DFT results

PdBi with 3 of 10 Pd atoms replaced by Co by r2SCAN meta-GGA (remark: it fails the test of stability) => volume change on forming from the elements -13.1 %, heat of formation -0.113 eV/atom, energy above competing phases 0.101 eV/atom
PdGa with 5 of 12 Ga atoms replaced by In by r2SCAN meta-GGA => volume change on forming from the elements -13.24 %, heat of formation -0.6113 eV/atom, energy above competing phases 0.0148 eV/atom
NiSn with 2 of 10 Ni atoms replaced by Fe by r2SCAN meta-GGA => volume change on forming from the elements -9.39 %, heat of formation -0.1790 eV/atom, energy above competing phases 0.0472 eV/atom
co-substituted Ag3Sn (Zn on 4/18 Ag sites, Bi on 1/6 Sn sites) by r2SCAN meta-GGA (remark: it fails the test of stability) => volume change on forming from the elements -3.96 %, heat of formation 0.0439 eV/atom, energy above competing phases 0.062 eV/atom